Computed values

Crystal	Space group	Case	Method	Remark	Result
KTlCl2	R3m	(11-20) surface, 8.7 Å film	DFT-PBEsol	-	conduction band minimum below the vacuum level 1.7 eV
AgYS2	P-42_1m	-	DFT-r2SCAN	-	B/G 2.17; longitudinal speed of sound 4.81 km s⁻¹; transverse sound velocity 2.57 km s⁻¹; mean acoustic wave velocity 2.87 km s⁻¹; ΘD 305 K; κ_min 0.71 W/m·K
Hf2Zr2Co2In5	P2/m	-	DFT-r2SCAN	metallic, and in good metals electrons carry most of the heat	B/G 1.63; longitudinal speed of sound 4.48 km s⁻¹; transverse sound velocity 2.60 km s⁻¹; mean acoustic wave velocity 2.89 km s⁻¹; ΘD 317 K; κ_min 0.73 W/m·K
HgNa2F4	I4_1/amd	-	DFT-r2SCAN	-	average electron effective mass 0.58 mₑ
SbSe2	C2/m	-	r2SCAN+rVV10	-	formation energy from the elements -0.2 eV atom⁻¹
Sc3RhO	Cmcm	-	DFT-r2SCAN	-	g(EF) 0.80 per eV per atom
BaUTe6	P21/c	-	r2SCAN+rVV10	-	me* (DOS) 2.6 mₑ; CB effective density of states at 300 K 1.1e+20 per cm³; CB1–CB2 separation within the CBM spin channel 0.00 eV; mh* 2.8 mₑ; valence-band density-of-states effective mass 5.5 mₑ; effective density of states at the valence band edge at 300 K 3.3e+20 per cm³
BiPd3Ca2	R-3m	-	DFT-r2SCAN	-	ε1 at 633 nm -8.3; imaginary permittivity ε″ at 633 nm 13
Ni4AgAl5	P4/mmm	-	PET-OMat-S (machine-learned potential)	-	incompressibility 140 GPa
InZnZrHf	I4/mmm	-	DFT-HSE06	-	calculated band-gap energy 0.0 eV
amorphous Ge37Se63	-	-	r2SCAN+rVV10	a learned potential made the glass; this method failed its lab check; its conductivities tend to be low	κAF(600 K) 0.170 W/m·K
Sc5NiGa4	P4/mmm	-	DFT-r2SCAN	-	mean atomic volume 18 A^3/atom